Simulation summary

pyrochlore dysprosium stannate by r2SCAN meta-GGA (remark: 4f moments left out) → magnetic moment 0.00 μB per formula unit
cubic Li7Sn (Fm-3m, #225) by DFT (PBE) → total magnetic moment 0.00 μB per formula unit
Ti2NbO5 (P-1) by r²SCAN+U → total magnetic moment 0.00 μB per formula unit
orthorhombic BaNiO2 (Cmcm, #63) by r²SCAN+U+rVV10 → net moment m per formula unit 0.00 μB